First-principles data

We ran r²SCAN+rVV10 on CaCsIBr2 (I4/mcm) and found that its theoretical minimum direct band gap with spin-orbit coupling is 4.76 eV.